Calculated properties

tetragonal BaMg<sub>2</sub>Ge<sub>2</sub> [I4/mmm, #139] by DFT (r2SCAN) -> Ba-projected mean phonon frequency 81 cm-1, Mg-projected mean phonon frequency 218 cm-1, Ge-projected mean phonon frequency 131 cm-1
monoclinic Sr<sub>2</sub>NdSbO<sub>6</sub> [P2<sub>1</sub>/c, #14] by DFT (r2SCAN) -> Sr-projected mean phonon frequency 129 cm-1, Nd-projected mean phonon frequency 153 cm-1, Sb-projected mean phonon frequency 244 cm-1, O-projected mean phonon frequency 392 cm-1
Cd4Be3Si3O12S [P-43n] by DFT (r2SCAN) -> Cd-projected mean phonon frequency 121 cm-1, Be-projected mean phonon frequency 669 cm-1, Si-projected mean phonon frequency 593 cm-1, O-projected mean phonon frequency 512 cm-1, S-projected mean phonon frequency 259 cm-1
tetragonal CaZnSbF [P4/nmm, #129] by DFT (r2SCAN) -> Ca-projected mean phonon frequency 159 cm-1, Zn-projected mean phonon frequency 123 cm-1, Sb-projected mean phonon frequency 111 cm-1, F-projected mean phonon frequency 231 cm-1